CaMgGe (Pnma) by r2SCAN meta-GGA → avg. on-site spring constant k of Ca 65 N/m, avg. on-site spring constant k of Mg 75 N/m, avg. on-site spring constant k of Ge 85 N/m
AlNiS7Sm3 (P6_3), at 600 K by r2SCAN meta-GGA → cubic-to-harmonic force ratio in percent at classical thermal displacements 25, four-phonon share of heat-carrying phonon scattering in per cent 8, tunnelling contribution as a percentage of thermal conductivity 25
Ba3FeO4 (R-3c) by r2SCAN+U → elastic constant C11 142 GPa, elastic constant C12 63.1 GPa, elastic constant C13 48.0 GPa, elastic constant C33 100 GPa, elastic constant C44 32.1 GPa, elastic constant C14 8.7 GPa
Pt2ZnZr (P4/mmm) by HSE12s → lowest zone-centre optic mode frequency (negative when imaginary) 67.18 cm⁻¹
Ti2CF2 (P-3m1) by r2SCAN+rVV10 → E_exfol 21.8 meV/Å², E_exf per atom 35 meV per atom, monolayer density of states at the Fermi level 0.39 per eV per atom, monolayer work function 4.65 eV, layer height h from lowest to highest nucleus 4.74 Å
Bi2S3Sb2Te3, lead atom occupying a bismuth lattice site (Pb_Bi) in a sheet, 1 in 4 by r2SCAN meta-GGA → unit cell dimension a 4.131 Å, cell length b 7.170 Å, thickness t measured between outermost atomic centres 7.910 Å, ⟨d_NN⟩ (dopant site, 6-fold coordination) 3.080 Å, relative variation of the area per atom 0.214 %
InAlCl6 (C2) by HSE06+D3 → unit cell dimension a 6.225 Å, cell length b 10.78 Å, lattice parameter c 6.389 Å, mass per unit volume 2.899 g/cc, average nearest-neighbor distance 2.353 Å, β angle of the conventional unit cell 108.7 °
InMgZnZr (Pmmm) by r2SCAN meta-GGA → In 5p electron count per atom (filled states) 2.9, occupied In 5p band center relative to the Fermi level -2.63 eV